Simulation summary

1. Cs2LiAl3F12 (R-3m), Ba on Cs's site: HSE ε(+/0) − E_v 8.76 eV, donor ionization energy (+/0) 0.85 eV